tetragonal TaWTe₈ (P422) / PBE+D3(BJ) / conventional cell volume 282.4 Å³ / number of atoms in the cell 10
orthorhombic SiZr₂GeO₈ (Pmm2) / GGA-PBEsol / conventional cell volume 124.3 Å³ / number of formula units Z 1 / volume per atom 10.36 Å³
monoclinic CsLiHfBr₄Cl₂ (C2) / PET-MAD-S 1.6 (machine-learned potential) / conventional cell volume 636.9 Å³ / number of atoms in the cell 18 / volume per atom 35.38 Å³
orthorhombic Zn₄SeSTe₂ (Aem2) / GGA-PBEsol / conventional cell volume 772.1 Å³ / number of formula units Z 4 / volume per atom 24.13 Å³
monoclinic Co₂WTeO₈ (P2) / GGA-PBE / conventional cell volume 134.5 Å³ / number of atoms in the cell 12 / volume per atom 11.20 Å³
tetragonal Hf₄GaSi (I422) / HSE / conventional cell volume 231.7 Å³ / number of formula units Z 2
tetragonal SnTiO₃ / r²SCAN / conventional cell volume 66.30 Å³ / number of atoms in the cell 5 / volume per atom 13.26 Å³
tetragonal NiPtAl₂ (P4/mmm) / vdW-DF / conventional cell volume 56.55 Å³ / number of formula units Z 1
FeZnZr2O6 (R3) / GGA-PBEsol / conventional cell volume (hexagonal axes) 344.7 Å³ / number of formula units Z 3 / volume per atom 11.49 Å³
HfNBr (Pmmn) / r2SCAN+D4 / conventional cell volume 128.3 Å³ / number of atoms in the cell 6
orthorhombic Ta₃Al (Cmcm) / PET-MAD-S 1.6 (machine-learned potential) / conventional cell volume (Z = 4) 278.1 Å³
rock-salt CdSe / GGA-PBEsol / conventional cell volume 177.6 Å³ / number of formula units Z 4 / volume per atom 22.20 Å³